PBEsol predicts that Ru2IrNi [Pmm2] has a unit cell volume of 51.57 Å³ and a number of formula units Z of 1.